First-principles data

Formula	Space group	Functional	Result
La2HfN2S2	I4/mmm	r2SCAN meta-GGA	shear elastic modulus 71.6 GPa; Young's modulus E 179 GPa; Poisson ratio 0.25; density 6.86 g cm⁻³; bulk modulus 115 GPa; universal anisotropy index A^U 0.68
FePt4	I4/m	DFT-LDA	near-Fermi-level density of states (DOS, window half-width ≈ 0.2 eV) 1.383 states/eV per atom; spin polarization near EF -11.61 %; maximum spin magnetic moment on a single atom 2.959 μ_B